Computed values

compound; theory; remark; work function of the separated electrode [eV]; unrelaxed W_sep [J m-2]
a-ZrO2/IrW interface; r²SCAN; a learned potential made the glass; 4.526; 3.080
a-HfO2/AlRu interface; r²SCAN; a learned potential made the glass; 4.18; 2.47
a-HfSiO4/Sc3Pt interface; r²SCAN; a learned potential made the glass; 2.972; 2.927
a-ZrO2/crystalline IrV interface, interfacial oxygen 7 nm⁻²; r²SCAN; a learned potential made the glass; 5.935; 3.252